DFT results

Within SevenNet-l3i5 (machine-learned potential), Ba₃SrAu₂O₄Cl₂ (Cm) is found to have a unit-cell volume (24 atoms) of 616.2 Å³ and a volume per atom of 25.68 Å³.
Within r2SCAN, NbFeAl (Amm2) is found to have a cell volume of 348.5 Å³ and a number of atoms in the cell of 24.
YRhF₆ (R-3) was studied in WC, where its unit cell volume (hexagonal axes, Z = 3) equals 378.5 Å³.
Within r2SCAN, Ge₃Si₂C (Cm) is found to have a unit cell volume of 210.8 Å³ and a number of atoms in the cell of 12.
Within r2SCAN, Ba₃Se₂Cl₂ (R-3m) is found to have a cell volume (hexagonal axes) of 737.1 Å³ and a number of atoms in the cell of 21.
CeMn₂Ni₃ (Cmmm) was studied in r2SCAN, where its cell volume equals 182.0 Å³, its number of formula units Z equals 2 and its volume per atom equals 15.17 Å³.
B₄PAsBiSb (Pm) was studied in r2SCAN, where its conventional cell volume (16 atoms) equals 254.7 Å³.
Within rev-vdW-DF2, HfTi2S4Se2 (P-3m1) is found to have a cell volume (Z = 1) of 187.6 Å³ and a volume per atom of 20.85 Å³.
TaRe (Cmmm) was studied in PET-OMat-S (machine-learned potential), where its unit cell volume equals 65.79 Å³ and its number of atoms in the cell equals 4.
lithium hexafluoroarsenate (Fm-3m) was studied in r2SCAN, where its volume of the conventional unit cell (Z = 4) equals 422.0 Å³.
Within r2SCAN, CaBi₂HfO₆ (R3) is found to have a unit cell volume (hexagonal axes) of 449.1 Å³ and a number of formula units Z of 3.
Hf4SnGeSi2O16 (P-4m2) was studied in PBE, where its cell volume V equals 283.3 Å³ and its number of atoms in the cell equals 24.
Pt₂PdCoSi₄ (Pm) was studied in PBE, where its volume of the conventional unit cell equals 114.5 Å³, its number of atoms in the cell equals 8 and its volume per atom equals 14.32 Å³.
Within PBE, Na₆CrP₄ (P6₃mc) is found to have a volume of the conventional unit cell (Z = 2) of 500.1 Å³.
Within PBE+D3, wurtzite zinc selenide is found to have a conventional cell volume (4 atoms) of 91.61 Å³.
CrTe₇S₇O₂₉(SO₃) (P1) was studied in r2SCAN, where its cell volume (48 atoms) equals 716.2 Å³.
W₃VS₈ (P-6m2) was studied in BEEF-vdW, where its cell volume V equals 232.9 Å³ and its number of atoms in the cell equals 12.
Within r2SCAN+rVV10, K₃Ag₂SnCl₉ (P-3m1) is found to have a volume of the unit cell (15 atoms) of 412.8 Å³.
Within r2SCAN+rVV10, HgGeSe (P2₁/m) is found to have a unit cell volume of 145.9 Å³ and a number of atoms in the cell of 6.
La₅Si₂ (C2/c) was studied in r2SCAN, where its conventional cell volume equals 899.9 Å³, its number of formula units Z equals 4 and its volume per atom equals 32.14 Å³.
Ba₃Nb₂Mo₂O₁₂ (C2/c) was studied in r2SCAN, where its cell volume (76 atoms) equals 1045 Å³ and its volume per atom equals 13.75 Å³.
Within r2SCAN+SOC, ReRh₂ (Cmcm) is found to have a conventional cell volume of 166.6 Å³, a number of atoms in the cell of 12 and a volume per atom of 13.89 Å³.
LaRh₃CdS₂ (R-3m) was studied in PBE, where its unit cell volume (hexagonal axes, Z = 3) equals 417.7 Å³ and its volume per atom equals 19.89 Å³.
RbLiGeF₆ (P312) was studied in PBEsol+D3(BJ), where its cell volume (Z = 1) equals 135.6 Å³.
LaTi2NiPd (I4mm) was studied in LDA, where its volume of the conventional unit cell (10 atoms) equals 182.8 Å³ and its volume per atom equals 18.28 Å³.
Al₇P₅As₂ (R3m) was studied in r2SCAN, where its unit cell volume (hexagonal axes) equals 890.3 Å³ and its number of atoms in the cell equals 42.
Within r2SCAN+rVV10, Pb₃MgS₄ (I4/mmm) is found to have a unit cell volume of 389.6 Å³ and a number of formula units Z of 2.
Cd₄Mg₃ZnTe₈ (I-4m2) was studied in MACE-MPA-0+D3(BJ) (machine-learned potential), where its unit cell volume (32 atoms) equals 1074 Å³.
Cs₂LiFeF₆ (P4/mmm) was studied in r2SCAN+U, where its volume of the unit cell (Z = 1) equals 163.9 Å³.
Within SevenNet-l3i5 (machine-learned potential), TaNb₃O₈ (P2/m) is found to have a unit cell volume of 147.1 Å³ and a number of atoms in the cell of 12.
Within r2SCAN, Co₂Ni₂Cu (P-3m1) is found to have a unit cell volume of 53.80 Å³, a number of formula units Z of 1 and a volume per atom of 10.76 Å³.
Within PBE+D3(BJ), TaMoS₃Se (P-3m1) is found to have a unit cell volume of 223.8 Å³ and a number of formula units Z of 2.